First-principles data

## Co3Ni5 (space group #10)
r²SCAN results
width of the hyperbolic range of photon energy: 0.00 eV
chroma C*: 1
lightness L*: 84
redness a*: 1
yellowness b*: -1
least plasma energy over polarisations: 6.60 eV